## trigonal tribarium diarsenide (P-3m1, trigonal)
r2SCAN+rVV10 results
shear modulus: 15.3 GPa
Young's modulus: 39.8 GPa
Poisson ratio: 0.30
density: 4.98 g/cm³
hydrostatic bulk modulus: 33.1 GPa
universal anisotropy index: 0.82
lab value: Ba3As2 (phase not stated): density 4.1 g/cm³ (288 K)

## monoclinic C6H10CoN2O8 (C2/c, monoclinic)
r2SCAN+U+rVV10 results
energy above hull: 141 meV/atom
density: 2.00 g/cm³

## Hg2Zn4TeSSe4 (C2)
HSE06 hybrid DFT results
lowest optical phonon at the zone centre (negative if imaginary): 24.94 cm⁻¹

## rhombohedral RuCrF6 (R-3, rhombohedral)
r2SCAN+U results
net moment: 0.25 μB/atom